| Compound | Space group | Case | Functional | Remark | Result |
|---|---|---|---|---|---|
| Hf2GaN | P63/mmc | +1% uniaxial strain along [1-100] | DFT (PBEsol) | - | electronic density of states near the Fermi level (within about 0.2 eV) 0.296 states/eV per atom; strain energy per atom 1.182 meV atom⁻¹; axial stress under uniaxial loading (tensile positive) 2.523 GPa |
| tetragonal FeRh2Ag | P4/mmm | - | DFT (PBEsol) | not the ground state | electronic density of states near the Fermi level (within about 0.2 eV) 1.127 states/eV per atom; average vF 3.463 10⁵ m/s; spin polarisation near the Fermi level 1.87 %; largest local spin magnetic moment μ_spin 1.849 μ_B; magnetocrystalline anisotropy energy (positive for an easy axis) -0.043 meV atom⁻¹; volumetric magnetocrystalline anisotropy Kmc (positive for easy axis, negative for easy plane) -0.512 MJ/m³ |
| tetragonal HfTiTaN3 | I4mm | - | DFT (PBEsol) | - | electronic density of states near the Fermi level (within about 0.2 eV) 0.398 states/eV per atom; G_VRH 157.9 GPa; Hill-averaged Young's modulus 401.1 GPa; elastic stiffness constant C11 515.5 GPa; elastic stiffness constant C12 298.1 GPa; elastic stiffness constant C13 120.3 GPa |
| orthorhombic MgY2 (001) surface | Cmcm | 8.1 Å film | r2SCAN+D3(BJ)-ATM | - | electronic density of states near the Fermi level (within about 0.2 eV) 1.486 states/eV per atom |
| monoclinic VNbW2C2 | Pm | on the lattice of TaNbW2C2 | HSE06 hybrid DFT | - | electronic density of states near the Fermi level (within about 0.2 eV) 0.376 states/eV per atom |
| tetragonal V4MoC4 | I4/m | - | HSE06 hybrid DFT | - | electronic density of states near the Fermi level (within about 0.2 eV) 0.350 states/eV per atom; G_VRH 183.8 GPa; Hill-averaged Young's modulus 447.1 GPa; elastic stiffness constant C11 471.2 GPa; elastic stiffness constant C12 91.16 GPa; elastic stiffness constant C13 161.4 GPa |
| cubic IrNi7 | Fm-3m | - | DFT-LDA | - | electronic density of states near the Fermi level (within about 0.2 eV) 1.838 states/eV per atom; spin polarisation near the Fermi level -46.69 %; largest local spin magnetic moment μ_spin 0.770 μ_B |
| Ti2VC2 | C2/m | (001) surface, 5.5 Å film | DFT (PBEsol) | - | electronic density of states near the Fermi level (within about 0.2 eV) 0.921 states/eV per atom |
| cubic Pb3MgO | Pm-3m | - | HSEsol+SOC | doubtful | electronic density of states near the Fermi level (within about 0.2 eV) 0.248 states/eV per atom |
| rhombohedral AlB3Sb4 | R3m | - | r2SCAN+SOC | - | electronic density of states near the Fermi level (within about 0.2 eV) 0.084 states/eV per atom |
| ZrZnAl2 | P4/mmm | - | r2SCAN meta-GGA | - | electronic density of states near the Fermi level (within about 0.2 eV) 0.234 states/eV per atom; direction-averaged ωp 5.623 eV; ab-plane unscreened plasma frequency 5.518 eV; ħω_p,c 5.828 eV; direction-averaged ρλ 15.20 10⁻¹⁶ Ω m²; ρλ figure of merit for basal-plane transport 15.68 10⁻¹⁶ Ω m² |
| trigonal La2Cu6In | P-3m1 | - | MS-PBEl | - | electronic density of states near the Fermi level (within about 0.2 eV) 0.533 states/eV per atom |
| 1T-NbS2 | - | - | rMS-RPBEl | - | electronic density of states near the Fermi level (within about 0.2 eV) 0.591 states/eV per atom; average vF 4.558 10⁵ m/s |
| orthorhombic Nb2Pd | Fmmm | +1% biaxial strain in the (100) plane, other dimensions held | r2SCAN meta-GGA | - | electronic density of states near the Fermi level (within about 0.2 eV) 0.704 states/eV per atom; average vF 5.162 10⁵ m/s; strain energy per atom 4.271 meV atom⁻¹; average in-plane normal stress (+ tensile, − compressive) 3.930 GPa |
| tetragonal BaAgCuSb2 | P4/nmm | - | MS0 | - | electronic density of states near the Fermi level (within about 0.2 eV) 0.353 states/eV per atom |
| trigonal TiRu2MoN4 | P-3m1 | at 6 GPa | LAK | - | electronic density of states near the Fermi level (within about 0.2 eV) 0.827 states/eV per atom |
| PtAgF6 | R-3 | at 4 GPa | DFT (PBEsol) | - | electronic density of states near the Fermi level (within about 0.2 eV) 0.913 states/eV per atom |
| tetragonal HfTiCu (110) surface | P4/nmm | 4.3 Å film | HSE06 hybrid DFT | - | electronic density of states near the Fermi level (within about 0.2 eV) 1.030 states/eV per atom |
| monoclinic ordered Zr0.5Ti0.5Se2 | P2/m | - | revTPSS | - | electronic density of states near the Fermi level (within about 0.2 eV) 0.156 states/eV per atom |
| cubic NbCo4Ag | F-43m | - | WC | - | electronic density of states near the Fermi level (within about 0.2 eV) 1.407 states/eV per atom; spin polarisation near the Fermi level -56.96 %; largest local spin magnetic moment μ_spin 0.867 μ_B |
| rhombohedral SrY4Se5 | R-3m | +2.25% shear strain between [0001] and [1-100] | MVS | - | electronic density of states near the Fermi level (within about 0.2 eV) 0.369 states/eV per atom |
| Sn2Ge3C | Cm | - | AM05 | - | electronic density of states near the Fermi level (within about 0.2 eV) 0.058 states/eV per atom |
| monoclinic VF2Cl2 | P2/c | at 3 GPa | rVV10 | doubtful: two programs disagree under rVV10 | electronic density of states near the Fermi level (within about 0.2 eV) 0.685 states/eV per atom |
| rhombohedral BaZn2Si | R-3m | - | r2SCAN meta-GGA | - | electronic density of states near the Fermi level (within about 0.2 eV) 0.569 states/eV per atom; average vF 5.225 10⁵ m/s; direction-averaged ωp 4.768 eV; ab-plane unscreened plasma frequency 5.006 eV; ħω_p,c 4.253 eV; direction-averaged ρλ 13.64 10⁻¹⁶ Ω m² |
| monoclinic AgCu3Au4Sn4 (010) surface | C2/m | 19.6 Å film | HSE06 hybrid DFT | doubtful: the k-mesh, or the interpolation on it, may be too coarse | electronic density of states near the Fermi level (within about 0.2 eV) 0.369 states/eV per atom |
| monoclinic ScMo5 | C2/m | at 6 GPa | AM05 | - | electronic density of states near the Fermi level (within about 0.2 eV) 0.673 states/eV per atom |
| tetragonal Zr2PtGe2 | P4/mbm | - | HISS | - | electronic density of states near the Fermi level (within about 0.2 eV) 0.378 states/eV per atom |
| ZrCu2Ni2Ga | Imm2 | +0.5% biaxial strain in the (001) plane | DFT (PBEsol) | - | electronic density of states near the Fermi level (within about 0.2 eV) 0.705 states/eV per atom; strain energy per atom 0.382 meV atom⁻¹; average in-plane normal stress (+ tensile, − compressive) 0.959 GPa |
| TiTaCo3Ir | R3m | - | HSE06 hybrid DFT | - | electronic density of states near the Fermi level (within about 0.2 eV) 0.513 states/eV per atom; spin polarisation near the Fermi level 19.07 %; largest local spin magnetic moment μ_spin 2.025 μ_B |
| D022 TaNi3 (100) surface | - | 5.4 Å film | DFT (PBEsol) | - | electronic density of states near the Fermi level (within about 0.2 eV) 1.110 states/eV per atom |
| Hf3TiN4 | Cmmm | - | r2SCAN+rVV10 | - | electronic density of states near the Fermi level (within about 0.2 eV) 0.359 states/eV per atom |
| monoclinic HfNb4 | C2/m | - | r2SCAN+SOC | - | electronic density of states near the Fermi level (within about 0.2 eV) 1.373 states/eV per atom |